First-principles data

orthorhombic CoZr2O5 [Cmcm] was studied in PBE+U (remark: other calculations of this phase find no net moment), where its net moment equals 3.00 μB/formula unit.
Within DFT-r2SCAN, Hf2Mn3Al [R-3m] is found to have a net magnetic moment of 0.00 μB per formula unit.
Ti2Si2SeS [P4mm] was studied in DFT-r2SCAN, where its total magnetic moment per formula unit equals 0.00 μB.
Within r2SCAN+rVV10, tetragonal Be5Se4S [I-4m2] is found to have a net magnetic moment of 0.00 μB per formula unit.